Computed values

Crystal & Symmetry & Theory & Unit cell volume [Å³] & Number of formula units Z \\
\hline
Li$_4$O$_4$Ti & I4$_1$/a & r²SCAN & 331.6 & 4 \\